compound & symmetry & functional & c$_v$ at 298 K [J g⁻¹ K⁻¹] \\
\hline
TiP$_2$O$_6$F$_2$ & #147 & r²SCAN+rVV10 & 0.727 \\